crystal  symmetry  functional  result
BeSiP2  Pna21, No. 33  HSE06  computed smallest direct band-gap energy Eg,dir 2.16 eV
SbSe2  C2/m  r2SCAN+rVV10  compression modulus 29 GPa